Computed values

crystal	symmetry	theory	cell volume V (Z = 2) [Å³]
BrCrS	Pmmn	DFT-LDA	125.4